Computed values

| compound | method | result |
|---|---|---|
| Pnma Sb2Se3(101) on I-42d CuInS2(110), fit 2 | r2SCAN+rVV10 | work of separation 0.309 J/m²; shortest distance across 2.54 Å; interface dipole -0.511 eV |
| P-4m2 Si<sub>3</sub>Ge (210) [diamond structure (310)] covered by P4mm PbTiO<sub>3</sub> (100) | r2SCAN+rVV10 | work of separation 1.34 J/m²; shortest distance across 1.68 Å; interface dipole -1.10 eV |
| P6<sub>3</sub>mc CdS (11-20) covered by I4/mmm Ba<sub>2</sub>ZrS<sub>4</sub> (001) | r2SCAN+rVV10 | work of separation 0.887 J/m²; shortest distance across 2.63 Å; interface dipole -2.09 eV |
| P6<sub>3</sub>/m Ca<sub>5</sub>P<sub>3</sub>O<sub>12</sub>F (11-20) covered by P4<sub>2</sub>/mnm SnO<sub>2</sub> (110) | r2SCAN+rVV10 | work of separation 1.49 J/m²; shortest distance across 2.02 Å; interface dipole 2.30 eV |
| P2<sub>1</sub>/m HfTe<sub>3</sub> (001) covered by Fm-3m Rh (111) | r2SCAN+rVV10 | work of separation 1.83 J/m²; shortest distance across 2.56 Å; contact potential 0.180 eV |
| I-42d CuBS<sub>2</sub> (101) covered by P4<sub>2</sub>/mnm TiO<sub>2</sub> (110) | r2SCAN+rVV10 | work of separation 0.469 J/m²; shortest distance across 1.98 Å; interface dipole 0.278 eV |
| Pnnm CuSe<sub>2</sub> (101) covered by P-6m2 NbN (10-10) | r2SCAN+rVV10 | work of separation 0.50 J/m²; shortest distance across 1.92 Å; contact potential 0.30 eV |
| Mg(0001) on Mg-ended MgB2(0001) (aluminium diboride structure) | r2SCAN+rVV10 | work of separation 1.50 J/m²; work of adhesion (at most twice the metal's surface energy) 1.33 J/m²; contact angle 0 degrees; spacing 2.72 Å |